| Crystal | Space group | Case | experimental value | Functional | Remark | Result |
|---|---|---|---|---|---|---|
| Mn1 O4 Ru1 | I4_1md, tetragonal | at T = 600 K | - | r²SCAN+U | - | 100 × F_cubic/F_harmonic at classical thermal displacements 20; 4ph percentage of the scattering rate of heat-carrying modes 5; off-diagonal contribution to lattice thermal conductivity in percent 5 |
| Na1 O9 Os2 Tl3 | Cmcm, orthorhombic | - | - | r2SCAN | - | net magnetic moment μ 0.0 Bohr magnetons per atom |
| Ce1 Cs2 La2 O6 | C2/m, monoclinic | - | - | r²SCAN shifted to the HSE06 gap | - | long-wavelength limit of the optical refractive index n∞ 1.83; clamped-ion dielectric permittivity ε(∞) 3.34; real refractive index (589 nm) 1.86; long-wavelength Δn 0.117; birefringence at a wavelength of 589 nm 0.128; Abbe number 33 |
| LiBH4 | Pnma | - | formation enthalpy -184 kJ/mol (298 K) | r²SCANh | - | E_f -0.4 eV/atom |
| orthorhombic InGaN2(010) [wurtzite (10-10)] with a trigonal GeO2(10-10) overlayer | - | - | - | r²SCAN+rVV10 | - | minimum atom–atom distance between film and substrate 1.82 angstrom |
| CaYCo2Si | Imm2 | - | - | vdW-DF-cx | - | DOS within ~0.2 eV of EF 0.723 states/eV per atom |
| amorphous Hf0.8Al0.15Zr0.05O1.238N0.458 | - | - | - | r²SCAN+rVV10 | a learned potential made the glass | harmonic lattice specific heat CV at 100 K 0.116 J g⁻¹ K⁻¹; harmonic lattice specific heat CV at 150 K 0.172 J g⁻¹ K⁻¹; harmonic lattice specific heat CV at 200 K 0.218 J g⁻¹ K⁻¹; harmonic lattice specific heat CV at 250 K 0.254 J g⁻¹ K⁻¹; harmonic lattice specific heat CV at 300 K 0.280 J g⁻¹ K⁻¹; harmonic lattice specific heat CV at 400 K 0.314 J g⁻¹ K⁻¹ |
| tetragonal Bi2OS2(001)/cubic MnSe(100) junction | - | - | - | r²SCAN+rVV10 with HSE06 band edges | - | barrier height for holes going from Bi2OS2 to MnSe -0.915 eV; barrier height for electrons going from MnSe to Bi2OS2 -2.17 eV |
| Hg3 Rb2 S4 | Ibam, orthorhombic | rubidium vacancy (V_Rb) | - | r²SCAN+rVV10 with HSE06 band edges | further charges may be stable | ε(-1/0) − Ev 0.46 eV; Ec − ε(-1/0) 2.27 eV |
| Bi2MgO6 | P42/mnm | - | - | r2SCAN | - | mean on-site interatomic force constant (IFC) for Bi 431 N/m; mean on-site interatomic force constant (IFC) for Mg 148 N/m; mean on-site interatomic force constant (IFC) for O 189 N/m |
| SrO | Pm-3m | at 20 GPa | SrO (Fm-3m) at ambient pressure: electron mass 0.77 m_e (polaron, Hall mobility) | rSCAN | - | electron effective mass m* 0.46 m_e |
| Cd3 S1 Te4 Zn2 | Cm, monoclinic | - | - | LDA | - | mh* (harmonic average over directions) 0.139 m_e |
| B1 Ir1(1 0 0) | P4/nmm, tetragonal | 8.5 Å thick film | - | HSE06 | - | work function 5.2 eV |
| As4 Co1 Ni1 | P2/m, monoclinic | - | - | r2SCAN | - | unscreened plasma frequency 3.55 eV; √⟨v_F²⟩ 6.18 ×10⁵ m/s; product of resistivity and mean free path 24.7 ×10⁻¹⁶ Ω m²; minimum plasma energy ħω_p 2.62 eV; ωp,max 4.68 eV; ρλ along the most favorable axis 14.7 ×10⁻¹⁶ Ω m² |
| Ta2Rh3 | Fdd2 | - | - | r2SCAN | - | L* value 80; colour parameter a* 0.00; color parameter b* 3; chroma in the CIE L*a*b* colour space 3 |
| Zr0.25Cr0.75N | Fm-3m, cubic | random substitutional alloy | - | r2SCAN | - | site-averaged size of the atomic-sphere spin moment on chromium 2.41 μB; site-averaged size of the atomic-sphere spin moment on zirconium 0.07 μB |